First-principles data

r2SCAN predicts that WUB₄ (Cmmm) has a bulk modulus of 240 GPa.
r2SCAN predicts that Ta2ReB2 (P4/mbm) has a bulk modulus of 321 GPa.